compound & symmetry & functional & remark & result & experimental value \\
\hline
Ir1 Nb4 Ti5 & P4/mmm, no. 123 & GGA-PBEsol & - & density 8.196 g/cm^3; mean NN distance 2.752 angstrom; unit-cell edge length a 3.138 angstrom; unit-cell edge length c 16.53 angstrom; ⟨d⟩ from the Nb site to its 8 NNs 2.785 angstrom & - \\
Nb2O5 & C2/c & r²SCAN & - & density 4.51 g/cm^3; E_hull (compound itself excluded from the hull) 6 meV/atom; crystal binding energy relative to isolated atoms 6.73 eV atom⁻¹ & density 5.29 g/cm³ (B, X-ray); Nb2O5 (phase not stated): cohesive energy 6.79 eV per atom \\
B6 Be13 & C2/m, no. 12 & r²SCAN & - & density 2.07 g/cm^3; crystal binding energy relative to isolated atoms 4.56 eV atom⁻¹; DOS at the Fermi level 0.185 per eV per atom & - \\
Co1 Er1 Si1 & Pnma, no. 62 & r²SCAN & - & density 8.69 g/cm^3; E_hull (compound itself excluded from the hull) 25 meV/atom; DOS at the Fermi level 0.65 per eV per atom & - \\
Al2 La1 V1 & Cmcm, no. 63 & r²SCAN & - & density 4.59 g/cm^3; E_hull (compound itself excluded from the hull) 185 meV/atom; crystal binding energy relative to isolated atoms 4.20 eV atom⁻¹; DOS at the Fermi level 0.64 per eV per atom & - \\
Cd4Te3Se & I-42m & r2SCAN+rVV10 & - & density 5.74 g/cm^3; E_hull (compound itself excluded from the hull) 7 meV/atom; crystal binding energy relative to isolated atoms 2.50 eV atom⁻¹ & - \\
O9 Pt1 V3 & C2/c, no. 15 & r²SCAN & - & density 4.17 g/cm^3 & - \\
Ba2 Sn1 Te3 & P-3m1, no. 164 & r²SCAN & - & density 5.34 g/cm^3; E_hull (compound itself excluded from the hull) 54 meV/atom; crystal binding energy relative to isolated atoms 3.81 eV atom⁻¹ & - \\
amorphous Ge40As25S35 & - & r2SCAN+rVV10 & a learned potential made the glass & density 4.037 g/cm^3; Young modulus 38.780 GPa; mean coordination number 3.037; avg. bond length 2.386 angstrom; formation energy -0.081 eV atom⁻¹ & - \\
B6 Ga3 Ni20 & Fm-3m, no. 225 & r²SCAN & - & density 8.55 g/cm^3; E_hull (compound itself excluded from the hull) -17 meV/atom; crystal binding energy relative to isolated atoms 5.10 eV atom⁻¹; DOS at the Fermi level 0.44 per eV per atom & - \\
amorphous Ge22Se55Te23 & - & r2SCAN+rVV10 & a learned potential made the glass & density 4.56 g/cm^3 & - \\
amorphous 43.6La2O3-49.6HfO2-6.8Al2O3 (mol%) & - & r2SCAN+rVV10 & a learned potential made the glass & density 6.998 g/cm^3; Young modulus 100.261 GPa; mean coordination of the cations 6.321; avg. bond length 2.316 angstrom; formation energy -3.710 eV atom⁻¹ & - \\
Al2 Hf1 Nd1 & P-3m1, no. 164 & r²SCAN & - & density 7.03 g/cm^3; E_hull (compound itself excluded from the hull) 43 meV/atom; DOS at the Fermi level 0.41 per eV per atom & - \\
Al4 Cs1 Te2 Y3 & P-6m2, no. 187 & r²SCAN & - & density 4.39 g/cm^3; E_hull (compound itself excluded from the hull) 106 meV/atom; crystal binding energy relative to isolated atoms 4.10 eV atom⁻¹; DOS at the Fermi level 0.17 per eV per atom & - \\
Ge2 Pb1 Si5 & Cm, no. 8 & r²SCAN & - & density 4.490 g/cm^3; mean NN distance 2.397 angstrom; unit-cell edge length a 13.31 angstrom; lattice parameter b 4.001 angstrom; unit-cell edge length c 6.948 angstrom; lattice parameter β (conventional cell) 99.75 degrees & - \\
F1 N1 Th1 & R-3m, no. 166 & r2SCAN+rVV10 & - & density 9.43 g/cm^3; E_hull (compound itself excluded from the hull) -117 meV/atom; crystal binding energy relative to isolated atoms 7.19 eV atom⁻¹ & - \\